Calculated properties

orthorhombic AlCTa3 [Cmcm, #63] by DFT (r2SCAN) → energy above the convex hull 34 meV/atom, energy of cohesion 7.53 eV per atom, electronic DOS g(EF) 0.34 per eV per atom, γ_bare 4.05 mJ/(mol K²), density 13.08 g/cc, formation energy per atom including spin-orbit coupling -0.529 eV per atom
GdMnFeGe2 [I-4m2] by DFT (r2SCAN) → energy above the convex hull 9 meV/atom, energy of cohesion 4.44 eV per atom, electronic DOS g(EF) 0.20 per eV per atom, γ_bare 2.35 mJ/(mol K²), density 7.86 g/cc
cubic CuHfInNi [F-43m, #216] by DFT (PBEsol) → lowest Γ-point phonon frequency excluding acoustic modes (imaginary reported as negative) 132.3 cm⁻¹, mean linear expansion coefficient α at 300 K 11.92 ppm/K, average Grüneisen parameter at 300 K 2.049, heat capacity at constant pressure (300 K) 99.32 J/(mol K), entropy at 298.15 K 152.32 J/(mol K)
orthorhombic HfSc4Zr3 [Pmn21, #31] by DFT (r2SCAN) → energy of cohesion 4.94 eV per atom, electronic DOS g(EF) 1.22 per eV per atom, γ_bare 22.96 mJ/(mol K²), density 5.50 g/cc, formation energy per atom including spin-orbit coupling 0.006 eV per atom